formula	space group	case	theory	remark	calculated VBM–CBM gap [eV]
YHfSb	#129	-	hybrid DFT (HSE06)	-	0.0
RbNdSe₂	#166	-	r²SCAN+rVV10	4f levels left out	2.2
CeFeSi	#129	biaxial ε∥ = +1.5%, (001) plane	DFT (PBEsol)	-	0.0
CsLiScBr5	C2/c	-	hybrid DFT (HSE06)	-	4.3
RhAuGa3	C2/m	-	DFT (r2SCAN)	-	0.0
SrAuIn (100) surface	#62	thickness t = 15.3 Å	hybrid DFT (HSE06)	-	0.0
antifluorite Na₂Te	-	based on the r²SCAN-rVV10 crystal structure	G0W0 from r²SCAN	-	4.0
CoPtF₆	#148	-	hybrid DFT (HSE06)	-	3.2